## LaS(100)/MgO(100) stack
r²SCAN+rVV10 with HSE06 band edges results
remark: this method failed a lab check: a barrier's change between two metals on one substrate
electron barrier: 1.92 eV
hole barrier: 4.78 eV

## Na5AlP2O8F2 [No. 147]
r²SCAN results
field gradient Vzz (Al): -0.52 ×10²¹ V/m²
field gradient's asymmetry (Al): 0.71
quadrupole coupling size (Al): 1.86 MHz
highest NQR line (Al): 0.515 MHz
field gradient Vzz (P): -2.47 ×10²¹ V/m²
field gradient's asymmetry (P): 0.95

## rubidium hexachlorotechnetate(IV) [No. 139]
r²SCAN+rVV10 results
mean electron mass: 2.30 m_e

## Pd5NiTi6 [No. 12]
r²SCAN results
plasma frequency: 3.93 eV
rms Fermi velocity: 3.38 ×10⁵ m/s
resistivity times mean free path: 11.5 ×10⁻¹⁶ Ω m²
lowest plasma frequency: 3.43 eV
highest plasma frequency: 4.20 eV
resistivity times mean free path along best axis: 9.88 ×10⁻¹⁶ Ω m²

## Li3Au [Fm-3m]
r²SCAN results
plasma frequency: 6.09 eV
rms Fermi velocity: 8.61 ×10⁵ m/s
resistivity times mean free path: 12.5 ×10⁻¹⁶ Ω m²

## MnKTe2 [No. 119]
r²SCAN+rVV10 results
electrons per atom (filled shells, K 3p): 6.0
band centre from the Fermi level (filled shells, K 3p): -14.04 eV
electrons per atom (filled shells, Mn 3d): 5.4
band centre from the Fermi level (filled shells, Mn 3d): -3.19 eV
electrons per atom (filled shells, Te 5s): 1.8
band centre from the Fermi level (filled shells, Te 5s): -10.54 eV

## In3PtSr3Ge2 [No. 189]
r²SCAN results
electrons per atom (filled shells, Ge 4s): 1.5
band centre from the Fermi level (filled shells, Ge 4s): -7.92 eV
electrons per atom (filled shells, Ge 4p): 3.5
band centre from the Fermi level (filled shells, Ge 4p): -1.63 eV

## Cr5AgS8 [No. 11]
r²SCAN results
energy above hull: 22 meV/atom
cohesive energy: 4.07 eV/atom
density: 4.06 g/cm³

## WTiMgBa3O9 [No. 186]
r²SCAN results
hole mass (in the ab plane): 3.2 m_e
hole mass (along c): 3.6 m_e

## C40H28O2P2 [P-1]
r²SCAN+rVV10 results
volume: 10.0 Å³/atom

## OsTb3O7 [No. 63]
r²SCAN results
mean spins with what they induce (Os): 2.77 μB

## PaFeGe2O8 [No. 119]
r²SCAN+U results
electrons per atom (filled shells, Ge 4s): 0.6
band centre from the valence band top (filled shells, Ge 4s): -6.89 eV
electrons per atom (filled shells, Ge 4p): 0.9
band centre from the valence band top (filled shells, Ge 4p): -3.78 eV
electrons per atom (filled shells, O 2p): 4.9
band centre from the valence band top (filled shells, O 2p): -2.15 eV

## AlNiCoHf [No. 216]
r²SCAN results
volume: 13.9 Å³/atom

## Al4Sr10Si6O(011) surface [No. 71], SrO-terminated, with Si beneath and, on the other side, Si-terminated, with Sr beneath
r²SCAN results
mean surface energy: 0.82 J/m²
mean tensile surface stress averaged over directions: 0.6 N/m

## ZnMgScY [No. 99]
r²SCAN results
quadrupole coupling size (Zn): 1.86 MHz
highest NQR line (Zn): 0.559 MHz

## AlBiAsO6 [No. 163]
r²SCAN results
quadrupole coupling size (Al): 3.15 MHz
highest NQR line (Al): 0.944 MHz
field gradient Vzz (As): 1.85 ×10²¹ V/m²
field gradient's asymmetry (As): 0.00
quadrupole coupling size (As): 13.9 MHz
highest NQR line (As): 6.96 MHz

## RbCoVCl6 [C2]
r²SCAN+U+rVV10 results
effective density of valence states at 300 K: 2.2e+20 per cm³
distance to the next valence band of its spin: 0.05 eV
distance to the valence top of the other spin: 0.52 eV

## V2In2O7 [No. 8]
r²SCAN+U and HSE06 results
elastic constant (C46): 7.4 GPa

## Al5Mn [No. 189], biaxially strained by +0.5% in the (0001) plane
GGA-PBEsol results
lowest optical phonon at the zone centre (negative if imaginary): 169.2 cm⁻¹

## Pd3Te8 [No. 148], neutral Pd vacancy (VPd), periodic cell with 33 atoms
optPBE-vdW results
density of states within about 0.4 eV of the Fermi level: 0.524 states/eV per atom

## Ba3Sr2Al5Sn [P-6m2]
r²SCAN results
reflectance (450 nm): 47 %
reflectance (550 nm): 52 %
reflectance (633 nm): 54 %
reflectance (650 nm): 54 %

## Sb2AlNAs2 [No. 164]
r²SCAN results
energy of formation: 0.31 eV/atom

## NiTaP [No. 194]
r²SCAN results
density: 11.32 g/cm³
mean distance to the nearest neighbour: 2.309 Å
lattice constant a: 3.642 Å
lattice constant c: 6.909 Å
mean distance from the Ta site to its 12 nearest neighbours: 2.721 Å

## B20 cobalt monosilicide, double counting: fixed, bands: pbesol, kelvin: 600
PBEsol+DMFT at 600 K with a fixed double counting results
magnetic ions' share of the states at the poorer edge of the gap by DMFT, taken as 0 if there is no gap or a wide band sets it: 0.00 %